Task: estimate the r²SCAN result for Ba₄GeSb in Pnma, orthorhombic.
Answer: nearest neighbours (Ba–Ge) 3.29 Å and nearest neighbours (Ba–Sb) 3.44 Å

Q: What does HSE give for V₄W₂ZrHfGe₄ in I4mm, tetragonal?
A: The density of states within about 0.4 eV of the Fermi level is 0.381 states/eV per atom.

Task: estimate the r2SCAN+rVV10 result for a (112̄0) slab of Zn₆NiIrBa₂ in R3̄m, rhombohedral (film 9.9 angstroms in thickness).
Answer: calculated band gap 0.00 eV

Q: What does HSE give for a Ho substitutional on Cu in Cu₂O₃ in Fdd2, orthorhombic (remark: 4f levels left out)?
A: The transition level above valence band (+1/0) is 0.80 eV and the transition level below conduction band (+1/0) is 0.74 eV.

Q: What does MACE-MPA-0 (machine-learned potential) give for Zr₃CdN₄ in I4/mmm, tetragonal?
A: The lowest optical phonon at the zone centre (negative if imaginary) is 79.50 cm⁻¹.

Q: What does r²SCAN give for BiGeSbO₆ in P312, trigonal (remark: signs depend on the cell's orientation)?
A: The piezoelectric strain coefficient (d14) is 2.2 pC/N and the piezoelectric strain coefficient (d22) is -2.0 pC/N.

Task: estimate the r²SCAN result for Mo2MnVPt4 in Cmmm (remark: doubtful).
Answer: density of states within about 0.2 eV of the Fermi level 0.624 states/eV per atom, spin polarisation near the Fermi level -4.38 % and largest spin moment on one atom 3.683 μB

Task: estimate the r²SCAN result for AgPd₂Mg₄ in R3̄m, rhombohedral (remark: metallic, and in good metals electrons carry most of the heat).
Answer: bulk over shear modulus 2.58, longitudinal sound speed 4.52 km/s, transverse sound speed 2.28 km/s, mean sound speed 2.56 km/s, Debye temperature 290 K and minimum lattice thermal conductivity 0.73 W/(m K)